GeBiSe3 (R-3), with the lattice vectors of SiBiSe3 by PET-OMat-S+D3(BJ) (machine-learned potential) (remark: without LO-TO splitting) -> highest-frequency Γ mode without LO–TO splitting 308 cm-1
h-boron nitride (P6_3/mmc), antisite B on the N sublattice next to Mg replacing B by DFT (r2SCAN) (remark: B_N–Mg_B(-3) has rearranged away from the named sites; B_N–Mg_B(-3) may not be converged) -> metastable triple acceptor level (-2/-3) above Ev 4.49 eV
AlSbSe3 (Cmc2_1) by r2SCAN+rVV10 -> Al-site Vzz -2.23 ×10²¹ V/m², asymmetry parameter η of the Al EFG tensor 0.08, Al quadrupolar coupling constant CQ (absolute value) 7.91 MHz, highest Al NQR frequency 2.37 MHz, Sb-site Vzz -3.16 ×10²¹ V/m², asymmetry parameter η of the Sb EFG tensor 0.79
EuGe(PO4)2 (C2/m) by DFT (r2SCAN) -> Eu-site Vzz -17.1 ×10²¹ V/m², asymmetry parameter η of the Eu EFG tensor 0.23, Eu quadrupolar coupling constant CQ (absolute value) 373 MHz, highest Eu NQR frequency 111 MHz, Ge-site Vzz -3.82 ×10²¹ V/m², asymmetry parameter η of the Ge EFG tensor 0.30